Computed values

We ran r2SCAN on AlW on top of a-HfO₂ (remark: a learned potential made the glass; this method failed a lab check: effective work function on HfO₂) and found that its gate electrode EWF is 3.657 eV.
We ran r2SCAN on crystalline HfWN₂ on top of a-HfSiO₄ (remark: a learned potential made the glass; this method failed its lab check) and found that its gate electrode EWF is 4.673 eV.